Computed values

r2SCAN+U+rVV10 gives Al2VCl8 in C2/c, monoclinic an effective mass of holes in the b direction of 24 m0.
HSE06 predicts that Sr3GaSb3 in P2_1/c, monoclinic has a calculated minimum direct energy gap of 0.89 eV, a calculated energy gap including spin-orbit interaction of 0.59 eV and a calculated smallest same-k valence-to-conduction gap with SOC of 0.69 eV.
r2SCAN predicts that ScNiSn in Pnma, orthorhombic has a V_zz(Sc) of -0.86 ×10²¹ V/m², an EFG asymmetry parameter η at the Sc site of 0.01, a size of the Sc NMR quadrupolar coupling C_Q of 4.59 MHz, a highest ν_NQR(Sc) of 0.983 MHz, a V_zz(Ni) of 1.64 ×10²¹ V/m² and an EFG asymmetry parameter η at the Ni site of 0.81.
r2SCAN with HSE06 band edges predicts that In on the Ti site in indium titanate (In2TiO5) in Pnma, orthorhombic (optimal growth conditions for forming the defect) has an energy of defect formation with the Fermi level at the gap centre of 2.05 eV.
r2SCAN+D3(BJ)-ATM predicts that AuO2F6 in P-1, triclinic has a calculated E_g of 0.7 eV.
G0W0+BSE gives a two-dimensional crystal of WMo2S6 (biaxial in-plane strain ε = +1.5%) an electron–hole binding energy of the lowest direct excitonic state of 0.481 eV and a first bright exciton energy E_X of 1.978 eV.
HSE06 + spin-orbit coupling predicts that free holes in sulfur (S) in P3_221, trigonal has a thermoelectric power (TEP) at 300 K with doping of 1e+18 per cubic centimetre of 596 uV/K, a thermoelectric power (TEP) at 300 K with doping of 1e+19 per cubic centimetre of 400 uV/K, a thermoelectric power (TEP) at 300 K with doping of 1e+20 per cubic centimetre of 222 uV/K and a thermoelectric power (TEP) at 300 K with doping of 1e+21 per cubic centimetre of 94 uV/K.
r2SCAN gives La5Pt2Si2 in Cmce, orthorhombic a ρλ along the worst axis of 48.0 ×10⁻¹⁶ Ω m² and a current spin polarization of -7 %.
r2SCAN predicts that V3GaC2 in P6_3/mmc, hexagonal has a bulk modulus B_0 of 216 GPa.
r2SCAN gives CsBaSb in Pnma, orthorhombic a bulk modulus B_0 of 18 GPa.
SG4 gives B19 NbPt (uniaxial strain ε = -1.6% along [001]) a V/N of 16 Å3/atom.
r2SCAN predicts that FeCoIr2 in P4/mmm has a V_zz(Fe) of -1.68 ×10²¹ V/m², a V_zz(Co) of -8.29 ×10²¹ V/m², an EFG asymmetry parameter η at the Co site of 0.76, a size of the Co NMR quadrupolar coupling C_Q of 84.1 MHz and a highest ν_NQR(Co) of 16.9 MHz.